Computed values

Q: What does r²SCAN give for IrLaO$_{3}$ [Pnma]?
A: The unit cell volume is 254.6 Å³, the number of atoms in the cell is 20 and the volume per atom is 12.73 Å³.

Q: What does PBEsol give for Ca2Cu3Ga [R-3m]?
A: The unit cell volume (hexagonal axes) is 311.3 Å³ and the number of formula units Z is 3.